rhombohedral Sr3Ca3SnS8 [R-3m, No. 166] was studied in r2SCAN+D3(BJ)-ATM, where its conventional cell volume (hexagonal axes) equals 1168 Å³ and its number of formula units Z equals 3.

Within LDA, AuAg2Sn [I-4m2] is found to have a unit cell volume of 141.7 Å³, a number of formula units Z of 2 and a volume per atom of 17.71 Å³.

Within SevenNet-l3i5 (machine-learned potential), cubic RhPt3 [Pm-3m, No. 221] is found to have a cell volume V of 61.41 Å³ and a number of atoms in the cell of 4.

Within CHGNet 0.3.0 (machine-learned potential), InGaScAlO6 [R3] is found to have a unit-cell volume (hexagonal axes) of 326.9 Å³ and a number of formula units Z of 3.

Within r2SCAN, cubic Mg9NiAg6 [Pm-3m, No. 221] is found to have a unit-cell volume (Z = 1) of 286.6 Å³.

orthorhombic LiSnTeI [Pmm2, No. 25] was studied in r2SCAN+rVV10, where its cell volume V equals 362.6 Å³ and its number of formula units Z equals 3.

tetragonal Fe2PtNi9 [P4/mmm, No. 123] was studied in LDA, where its unit-cell volume equals 127.6 Å³ and its number of atoms in the cell equals 12.

Within r2SCAN, rhombohedral Ba2Pt3O8 [R-3m, No. 166] is found to have a unit cell volume (hexagonal axes) of 607.6 Å³ and a number of formula units Z of 3.

Y2SeTe2 [Amm2] was studied in PBE, where its unit cell volume (Z = 2) equals 361.7 Å³.

Ca2ScRuO6 [C2/m] was studied in HSE06, where its unit-cell volume (Z = 2) equals 238.2 Å³.

tetragonal Y4SbS3 [I4/mmm, No. 139] was studied in r2SCAN, where its unit cell volume equals 376.0 Å³, its number of formula units Z equals 2 and its volume per atom equals 23.50 Å³.

Within MACE-MPA-0 (machine-learned potential), In2TiN3 [Cmmm] is found to have a unit cell volume (24 atoms) of 292.2 Å³.